| Formula | Space group | Case | Functional | Remark | Result |
|---|---|---|---|---|---|
| Ga<sub>2</sub>In<sub>2</sub>P<sub>3</sub>As | Pm | +1.5% biaxial strain in the (001) plane, other dimensions held | r2SCAN+rVV10 | - | m<sub>h</sub>* (harmonic average over directions) 0.157 m_0; strain energy per atom 5.501 meV/atom; direction-averaged in-plane stress σ<sub>ip</sub> (positive for tension) 2.474 GPa |
| C<sub>8</sub>H<sub>12</sub> | C2/c | - | TASK | doubtful | m<sub>h</sub>* (harmonic average over directions) 4.912 m_0 |
| Ge<sub>4</sub>SSe<sub>2</sub>Te | Cmmm | - | HISS | doubtful: the gap is so narrow that the bands may be inverted | m<sub>h</sub>* (harmonic average over directions) 0.040 m_0 |
| Ca<sub>4</sub>PTe<sub>2</sub>Cl | I4/mmm | - | LDA (VWN) | doubtful | m<sub>h</sub>* (harmonic average over directions) 0.728 m_0 |
| AuAlS2 | Pccm | - | r2SCAN+D3(BJ) | - | m<sub>h</sub>* (harmonic average over directions) 0.315 m_0 |
| Bi<sub>3</sub>InSb<sub>4</sub>O<sub>12</sub> | P1 | - | r2SCAN+D4 | - | m<sub>h</sub>* (harmonic average over directions) 2.091 m_0 |
| PbB<sub>2</sub>ZrS<sub>5</sub>O | P1 | - | TASK | doubtful | m<sub>h</sub>* (harmonic average over directions) 0.897 m_0 |
| ZnCdMg<sub>2</sub>O<sub>4</sub> | Cm | - | PBEsol | - | m<sub>h</sub>* (harmonic average over directions) 0.834 m_0; G<sub>H</sub> 33.33 GPa; isotropic Young's modulus in the Voigt–Reuss–Hill (VRH) scheme 91.37 GPa; isotropic Poisson ratio (VRH) 0.371; longitudinal sound velocity v<sub>l</sub> (polycrystalline) 5.876 km s⁻¹ |